Simulation summary

orthorhombic Nb$_4$Pt intermetallic (Fmmm) by MS1 → volume of the conventional unit cell (20 atoms) 342.9 Å³
orthorhombic silver indium telluride (AgInTe$_2$) (Pmn2$_1$) by optB88-vdW → volume of the conventional unit cell 288.9 Å³, number of formula units Z 2
orthorhombic calcium titanium oxide (CaTiO$_3$) (Imma) by SevenNet-0 (machine-learned potential) → unit cell volume 230.3 Å³, number of atoms in the cell 20, volume per atom 11.51 Å³
monoclinic potassium copper palladium oxide (K$_2$CuPd$_2$O$_4$) (Cm) by r2SCAN → volume of the conventional unit cell 486.4 Å³, number of atoms in the cell 36
trigonal Ti$_4$Al$_2$CN (P-3m1) by PBE → conventional cell volume (Z = 1) 108.8 Å³
hexagonal Ti$_2$OS (P6$_3$/mmc) by PBE → volume of the unit cell 99.44 Å³, number of formula units Z 2
rhombohedral CuAg$_3$Al$_3$ intermetallic (R3) by EAM (force field) → unit cell volume (hexagonal axes, Z = 3) 339.0 Å³
tetragonal Cu$_4$MgBeSi$_2$Te$_8$ (P-4) by r2SCAN+rVV10 → unit cell volume 417.0 Å³, number of atoms in the cell 16
monoclinic B$_2$NP (Cm) by GFN1-xTB (tight binding) → volume of the unit cell 291.2 Å³, number of atoms in the cell 32
triclinic La$_3$Mo$_4$O$_{16}$F (P-1) by r2SCAN → cell volume (Z = 2) 744.0 Å³
tetragonal Ca$_4$SiO$_2$ (I4/mmm) by r2SCAN → unit cell volume 2678 Å³, number of atoms in the cell 140, volume per atom 19.13 Å³
BeO (P42/mnm) by r2SCAN+D3(BJ)-ATM → volume of the conventional unit cell (8 atoms) 56.50 Å³